At the r²SCAN+D3(BJ) level, CSe2 (P4_2/mnm, no. 136) shows a computed band gap of 2.60 eV.
According to HSE06, Rb2SnZn2Te4 (C2/m, no. 12) has a computed band gap of 1.01 eV.
According to HSE06, a (110)-oriented film of Rh5Ni (approximately 8 Å thick, {100} in cubic notation, with platinum replacing the outermost nickel) has a computed band gap of 0.00 eV.
At the HSE06 level, Sr4AlRuO8 (Cmmm, no. 65) shows a computed band gap of 2.47 eV.
According to HSE06, ordered Ta0.875Nb0.125N (P-6m2, no. 187) has a computed band gap of 0.00 eV.
According to LDA, CaSnCl6 (R-3, no. 148) has a computed band gap of 2.30 eV.
At the r²SCAN+U level, Na5Co3F14 (P2_1/c, no. 14) shows a computed band gap of 2.40 eV.
According to PBEsol+DMFT, CuZrF6 (C2/m) has a computed band gap of 6.00 eV.
According to HSE06, Y3SbS2 (P-3m1) has a computed band gap of 0.00 eV.
According to HSE06, BiAuS2 (Pm) has a computed band gap of 1.39 eV.
According to r²SCAN, RbInO (Cmcm, no. 63) has a computed band gap of 0.00 eV.
According to GW (G₀W₀@r²SCAN), SrMoF6 (R-3, no. 148) has a computed band gap of 4.16 eV.
According to r²SCAN, TaCr2Al (Fm-3m, no. 225) has a computed band gap of 0.00 eV.
According to DD-RSH-CAM, MgZnTe2 (P-4m2) (4 + 4 superlattice) has a computed band gap of 2.96 eV.
At the HSE06 level, LaRu2Si2N (I4/mmm, no. 139) (ε_[110] = -1.5%, uniaxial) shows a computed band gap of 0.00 eV.
According to r²SCAN, SrGaSn (P6_3/mmc, no. 194) has a computed band gap of 0.00 eV.
At the optB88-vdW level, TiRu4Ge3 (I4/mmm, no. 139) shows a computed band gap of 0.00 eV.
At the DD-r²SCANH level, MgCd2S3 (I-4m2, no. 119) (ε_[001] = +1.5%, uniaxial) shows a computed band gap of 3.27 eV.
At the vdW-DF-cx level, Ru3Ir2Co5 (P3m1, no. 156) shows a computed band gap of 0.00 eV.
At the r²SCAN level, Be2Cm2GeO7 (P-421m) shows a computed band gap of 3.88 eV.
According to PBEsol, spinel CdIn2O4 (Fd-3m, no. 227) (ε_[001] = -0.5%, uniaxial) has a computed band gap of 0.97 eV.
At the HSE06 level, La2Au2Sn (Immm, no. 71) shows a computed band gap of 0.00 eV.
According to r²SCAN, Ti3Pd3SiGe2 (P-62m, no. 189) has a computed band gap of 0.00 eV.
According to r²SCAN, Ba12Zn5In (Immm, no. 71) has a computed band gap of 0.00 eV.
At the r²SCAN+U level, AgCo2O4 (Imma) shows a computed band gap of 0.00 eV.
At the PBEsol level, Cs3K2AuBi2 (R-3m, no. 166) ([0001]–[11-20] shear strain: +1.8%) shows a computed band gap of 0.56 eV.
At the HSE06 level, Sr2AlRuO6 (R-3m) shows a computed band gap of 2.51 eV.
According to r²SCAN+U, Ba2CuMoO6 (Cmc2_1, no. 36) has a computed band gap of 1.95 eV.
According to r²SCAN, Co3Ni3Ge2Si4 (Pm) (at 4 GPa) has a computed band gap of 0.00 eV.
At the LC-ωPBE level, LiNbPtCd (F-43m, no. 216) (fixed LiNbPtZn cell) shows a computed band gap of 5.34 eV.
According to rVV10, Pt4S2Se5Te (P3m1, no. 156) has a computed band gap of 0.00 eV.
At the HSE06 level, K2LiInAs2 (Cmce, no. 64) shows a computed band gap of 1.34 eV.